1. K2PuF7 (space group C2/c): r2SCAN+U electrons per atom (filled shells, K 3p) 6.0, band centre from the valence band top (filled shells, K 3p) -9.48 eV, electrons per atom (filled shells, Pu 6d) 1.2, band centre from the valence band top (filled shells, Pu 6d) -3.04 eV, electrons per atom (filled shells, Pu 5f) 4.3, band centre from the valence band top (filled shells, Pu 5f) -1.60 eV
2. Ta3S2 (space group Aem2): r²SCAN electrons per atom (filled shells, Ta 5d) 3.9, band centre from the Fermi level (filled shells, Ta 5d) -2.69 eV, electrons per atom (filled shells, S 3p) 4.4, band centre from the Fermi level (filled shells, S 3p) -4.72 eV
3. Ni8PtB2 (space group C2/m): r²SCAN electrons per atom (filled shells, Ni 3d) 8.8, band centre from the Fermi level (filled shells, Ni 3d) -1.95 eV, electrons per atom (filled shells, Pt 5d) 9.0, band centre from the Fermi level (filled shells, Pt 5d) -4.01 eV, electrons per atom (filled shells, B 2p) 2.8, band centre from the Fermi level (filled shells, B 2p) -4.74 eV
4. Zr3Ir2PdAl3 (space group P-62m): r²SCAN electrons per atom (filled shells, Zr 4d) 3.0, band centre from the Fermi level (filled shells, Zr 4d) -2.74 eV, electrons per atom (filled shells, Ir 5d) 8.0, band centre from the Fermi level (filled shells, Ir 5d) -3.25 eV, electrons per atom (filled shells, Pd 4d) 9.3, band centre from the Fermi level (filled shells, Pd 4d) -4.27 eV
5. LiYbAlF6 (space group P-31c): r²SCAN electrons per atom (filled shells, F 2p) 5.4, band centre from the valence band top (filled shells, F 2p) -9.32 eV
6. Hf2Fe3Ge (space group R-3m): r²SCAN electrons per atom (filled shells, Hf 5d) 3.2, band centre from the Fermi level (filled shells, Hf 5d) -2.34 eV, electrons per atom (filled shells, Fe 3d) 6.8, band centre from the Fermi level (filled shells, Fe 3d) -2.41 eV, electrons per atom (filled shells, Ge 4s) 1.3, band centre from the Fermi level (filled shells, Ge 4s) -9.85 eV
7. Ta3NbMn2 (space group P4/mmm): r²SCAN electrons per atom (filled shells, Ta 5d) 4.0, band centre from the Fermi level (filled shells, Ta 5d) -2.53 eV, electrons per atom (filled shells, Nb 4d) 4.3, band centre from the Fermi level (filled shells, Nb 4d) -2.09 eV, electrons per atom (filled shells, Mn 3d) 5.9, band centre from the Fermi level (filled shells, Mn 3d) -1.89 eV
8. SnP2O7 (space group P-1): r²SCAN electrons per atom (filled shells, Sn 5s) 0.6, band centre from the valence band top (filled shells, Sn 5s) -8.11 eV, electrons per atom (filled shells, Sn 5p) 0.9, band centre from the valence band top (filled shells, Sn 5p) -5.47 eV, electrons per atom (filled shells, P 3p) 1.1, band centre from the valence band top (filled shells, P 3p) -5.17 eV